| Formula | Symmetry | Functional | Nearest-neighbour Y–S distance [Å] | Nearest-neighbour Y–In distance [Å] |
|---|---|---|---|---|
| In3Y5S | No. 193 | r²SCAN | 2.77 | 3.22 |